Computed values

With GGA-PBE, we obtain for Ti2GeO (Cmmm, orthorhombic) a cell volume (8 atoms) of 118.1 Å³.